formula & space group & theory & total magnetic moment [μB/formula unit] \\
\hline
CrO & P4/mbm & r2SCAN+U & 0.00 \\
Y2Rh3Sn5 & Cmc21 & GGA-PBEsol & 0.00 \\